Simulation summary

[r2SCAN meta-GGA] Pd4B(11-1) slab [C2/c, no. 15], terminated by Pd over Pd, Pd and PdB: outer atoms move out from slab middle (Pd) = -0.12 Å
[r2SCAN+rVV10] BaAgBi [P63/mmc], (0001) surface, ending in half a plane of Ba over AgBi: outer atoms move out from slab middle (Ba) = -0.41 Å
[r2SCAN meta-GGA] Ni3Al7(110) slab [Im-3m, no. 229], terminated by half a layer of Al over Ni: outer atoms move out from slab middle (Al) = -0.45 Å
[r2SCAN+rVV10] Cu2MgSnTe4(100) slab [P-42m, no. 111], terminated by half a layer of CuSn over 2 Te: outer atoms move out from slab middle (Cu) = -2.21 Å, outer atoms move out from slab middle (Sn) = -0.83 Å
[r2SCAN meta-GGA] BaSrNF(11-20) slab [R3m, no. 160], terminated by BaSrNF over BaSrNF: outer atoms move out from slab middle (Ba) = 0.52 Å, outer atoms move out from slab middle (Sr) = -0.33 Å, outer atoms move out from slab middle (N) = -0.25 Å, outer atoms move out from slab middle (F) = -0.55 Å
[r2SCAN meta-GGA] Pd5CdP(101) slab [P4/mmm, no. 123], terminated by half a layer of Pd over Pd and Pd: outer atoms move out from slab middle (Pd) = -0.20 Å
[r2SCAN meta-GGA] SmZnSn(10-14) slab [P63/mmc, no. 194], terminated by Zn over Sn, Sn, Zn and 4 Sm: outer atoms move out from slab middle (Zn) = -0.53 Å
[r2SCAN meta-GGA] La2Ti2SiO9(11-2) slab [C2/m, no. 12], terminated by O over O and 2 O: outer atoms move out from slab middle (O) = -0.16 Å
[r2SCAN meta-GGA] SrCr2As2(101) slab [I4/mmm, no. 139], terminated by half a layer of Sr over Cr: outer atoms move out from slab middle (Sr) = -0.40 Å
[r2SCAN meta-GGA] Zr5Pb3Se(10-10) slab [P63/mcm, no. 193], terminated by Pb over Zr: outer atoms move out from slab middle (Pb) = 0.14 Å
[r2SCAN+rVV10] NbV3O10(001) slab [P-4m2, no. 115], terminated by 2 O over 3 O: outer atoms move out from slab middle (O) = 0.06 Å
[r2SCAN meta-GGA] CdGaAsS(11-20) slab [R3m, no. 160], terminated by CdGaAsS over CdGaAsS: outer atoms move out from slab middle (Ga) = -0.51 Å, outer atoms move out from slab middle (As) = 0.22 Å, outer atoms move out from slab middle (S) = 0.16 Å, outer atoms move out from slab middle (Cd) = -0.37 Å